Computed values

monoclinic AgAl₅H₂O₁₀Pd₂ [P2/m, monoclinic] | r2SCAN meta-GGA | cell volume 378.8 Å³ | number of atoms in the cell 40 | volume per atom 9.470 Å³
monoclinic AuBr₃Rb [C2/m, monoclinic] | r2SCAN meta-GGA | cell volume (20 atoms) 683.8 Å³ | volume per atom 34.19 Å³